## orthorhombic Ag-Ir-Ga compound Ag2IrGa in No. 38
DFT (r2SCAN) results
atomic volume: 15.8 A^3/atom